DFT results

| Compound | Space group | Theory | ρλ along the worst axis [×10⁻¹⁶ Ω m²] |
|---|---|---|---|
| Ca-Sc-Al compound CaSc4Al5 | P4/mmm | r2SCAN meta-GGA | 60.4 |